According to r2SCAN+rVV10, amorphous Ga36In33Sn31 oxide (remark: a learned potential made the glass) has an average Born effective charge of Ga of 3.01 e, an average Born effective charge of In of 3.32 e, an average Born effective charge of O of -2.07 e and an average Born effective charge of Sn of 4.00 e.